Zr2MnFe3 in P63/mmc / r2SCAN with spin-orbit coupling in second variation / orbital moment of the most magnetic atom in r2SCAN: -0.008 μB
Fe4C in Cmmm / r2SCAN with spin-orbit coupling in second variation / orbital moment of the most magnetic atom in r2SCAN: 0.053 μB